When AlSb in F-43m is calculated with r2SCAN, the unit cell volume is 235.8 Å³ and the number of formula units Z is 4.
When SnPbGe2Si20 in P1 is calculated with PBE, the unit cell volume is 526.0 Å³ and the number of atoms in the cell is 24.
When Ti₂PbCaO₆ in Amm2 is calculated with PET-OMAD-S (machine-learned potential), the unit cell volume is 247.5 Å³ and the number of formula units Z is 2.
We ran LDA on Ti₃NbC₄ in R3̄m and found that its unit cell volume (hexagonal axes, 24 atoms) is 240.3 Å³.
When MoHfSi₄ in P4/mmm is calculated with PBE, the unit cell volume is 89.29 Å³ and the number of atoms in the cell is 6.
When orthorhombic GeS is calculated with r2SCAN+D4, the unit cell volume (8 atoms) is 170.1 Å³.
We ran r2SCAN on CoF4 in Cmce and found that its unit cell volume is 243.4 Å³ and its number of atoms in the cell is 20.
When ZnCdSb₄ in P4₁ is calculated with r2SCAN+rVV10, the unit cell volume is 789.1 Å³ and the number of formula units Z is 4.
We ran r2SCAN on MnMg₃Te₄ in P4̄m2 and found that its unit cell volume is 265.7 Å³ and its number of formula units Z is 1.
When GaZnRh₄Co₂ in R3̄m is calculated with r2SCAN, the unit cell volume (hexagonal axes, 24 atoms) is 313.7 Å³.
We ran HSE06+D3 on SnPdS₄ in P2/m and found that its unit cell volume is 125.0 Å³, its number of formula units Z is 1 and its volume per atom is 20.84 Å³.
We ran PBEsol on Pb2MgMoO6 in C2/m and found that its unit cell volume is 249.3 Å³ and its number of atoms in the cell is 20.